Calculated properties

Ge2Pt7Ti (space group I4/mmm); r2SCAN; conventional cell volume: 319.8 Å³; number of atoms in the cell: 20
Ru2PtAg (space group P3m1); r2SCAN; conventional cell volume: 178.3 Å³; number of formula units Z: 3
MgHg4SeS4 (space group I-4); r²SCAN+rVV10; conventional cell volume: 510.6 Å³; number of atoms in the cell: 20
LiSiZn (space group P-6m2); r2SCAN; conventional cell volume: 91.98 Å³; number of formula units Z: 2
Ga3AsSb2 (space group P3m1); PET-OMAD-S (machine-learned potential); conventional cell volume (12 atoms): 318.5 Å³; volume per atom: 26.54 Å³
Ag3Au3CuIn5 (space group P3m1); PET-OMat-S (machine-learned potential); conventional cell volume (12 atoms): 270.8 Å³; volume per atom: 22.57 Å³
SrTc2N4 (space group Cmm2); r2SCAN; conventional cell volume (28 atoms): 351.7 Å³
MnNi7 (space group Cmmm); PET-OMat-S (machine-learned potential); conventional cell volume: 176.3 Å³; number of formula units Z: 2
La2Pd2S5 (space group C2/m); r²SCAN+rVV10; conventional cell volume (36 atoms): 802.8 Å³
BH6Li (space group Fdd2); HSE06; conventional cell volume (64 atoms): 572.8 Å³
ZrSi (space group Fm-3m); rVV10; conventional cell volume: 159.8 Å³; number of formula units Z: 4
Pb3SnS4 (space group P4/mmm); PBEsol; conventional cell volume: 201.8 Å³; number of atoms in the cell: 8
ScTe (space group Fm-3m); r2SCAN; conventional cell volume (8 atoms): 204.1 Å³
ordered W0.5Mo0.5S1.5Se0.5 (space group P3m1); PBE+D3(BJ); conventional cell volume (6 atoms): 107.5 Å³
B3CMn8 (space group P422); PBEsol; conventional cell volume: 100.9 Å³; number of formula units Z: 1
Hf3S5Se (space group Cm); r²SCAN+D3(BJ); conventional cell volume (Z = 2): 412.1 Å³
NaCl-type CaSe; PBEsol; conventional cell volume (Z = 4): 202.9 Å³
Co5EuFe4Ge4 (space group I4/mcm); PBE+U; conventional cell volume (Z = 4): 769.4 Å³; volume per atom: 13.74 Å³
CoCuSc2 (space group P4/mmm); r²SCAN+rVV10; conventional cell volume (Z = 1): 64.48 Å³
Cd7Ge (space group P4/mmm); PBEsol; conventional cell volume (8 atoms): 166.9 Å³; volume per atom: 20.86 Å³
Y3GaN (space group Pm-3m); PBEsol; conventional cell volume: 103.3 Å³; number of formula units Z: 1
Ta3Si5C8 (space group P3m1); PBEsol; conventional cell volume: 187.7 Å³; number of formula units Z: 1
ordered Hf0.5Ti1.5MoC2N (space group C2); MACE-MPA-0 (machine-learned potential); conventional cell volume (24 atoms): 251.1 Å³; volume per atom: 10.46 Å³
Ge5Sn (space group P2/m); PBEsol; conventional cell volume (12 atoms): 297.5 Å³